{"formula": "Ti5N6H2", "sg": "R-3m", "xc": "r2SCAN", "net moment [μB/formula unit]": 0.00}